[r²SCAN+rVV10] Tl2CeCl6 (P21/c): distance between the nearest cerium and chlorine atoms = 2.62 angstrom, distance between the nearest thallium and chlorine atoms = 3.20 angstrom
[strained cells' levels (r²SCAN, without spin-orbit coupling)] CdSiSb2 (I-42d): electron deformation potential = 7.3 eV